We ran r²SCAN+U+rVV10 on monoclinic RbKNiBr$_4$ [P2$_1$/m] and found that its magnetic ordering temperature in the mean-field approximation is 13 K and its T$_{CW}$ is -14 K.
When Te vacancy in BiSb3Te6 [R3m] (site 3a at 0 0 0.91) is calculated with r²SCAN+rVV10 with HSE06 band edges (remark: further charges may be stable), the E(0/+2) - E$_{VBM}$ is 0.30 eV and the E$_{CBM}$ - E(0/+2) is 0.24 eV.